According to HSE06 + spin-orbit coupling, Cu2HgSnS4 (space group I-42m) has a conductivity-to-relaxation-time ratio (undoped, a direction, 600 K) of 0.0042 ×10¹⁸ per Ω m s, a conductivity-to-relaxation-time ratio (undoped, a direction, 900 K) of 0.080 ×10¹⁸ per Ω m s, a relaxation-time-normalized electrical conductivity of the undoped crystal parallel to the c axis at 600 K of 0.0048 ×10¹⁸ per Ω m s and a relaxation-time-normalized electrical conductivity of the undoped crystal parallel to the c axis at 900 K of 0.089 ×10¹⁸ per Ω m s. According to r2SCAN + spin-orbit coupling, monoclinic Ba2Cu2ZrS5 (barium copper zirconium sulfide) (space group C2/m, no. 12) (remark: The undoped crystal's own electrons and holes change the coefficient by 10 μV/K or more up to 10¹⁹ per cm³ at 600 K and up to 10²⁰ at 900 K, and the second set's often at heavier doping and lower temperature too. Those values, of which some even have their sign reversed, hang on the gap, and on giving electrons and holes the same relaxation time. r2SCAN usually makes a gap too narrow. HSE06 gives these bands a gap of 0.95 eV) has a smallest eigenvalue of the σ/τ tensor at zero doping and 300 K of 0.00089 ×10¹⁸ per Ω m s, a smallest eigenvalue of the σ/τ tensor at zero doping and 600 K of 0.059 ×10¹⁸ per Ω m s and a smallest eigenvalue of the σ/τ tensor at zero doping and 900 K of 0.28 ×10¹⁸ per Ω m s.